Calculated properties

formula; symmetry; method; unit-cell volume [Å³]; number of formula units Z
monoclinic ZnFe₂Sb₂O₁₀H₂; P2₁/c; r2SCAN+U; 407.7; 2